Computed values

| formula | symmetry | functional | vibrational entropy (50 K) [J/(mol K)] | vibrational entropy (100 K) [J/(mol K)] | vibrational entropy (200 K) [J/(mol K)] | vibrational entropy (298 K) [J/(mol K)] | vibrational entropy (600 K) [J/(mol K)] | vibrational entropy (1000 K) [J/(mol K)] |
|---|---|---|---|---|---|---|---|---|
| spinel MgMn₂O₄ | I4₁/amd | r2SCAN+U | 3.5 | 20.3 | 67.9 | 113.4 | 217.0 | 301.7 |
| MoN₂F₅ | Immm | r2SCAN+U+rVV10 | 43.2 | 101.6 | 189.6 | 251.2 | 372.8 | 468.0 |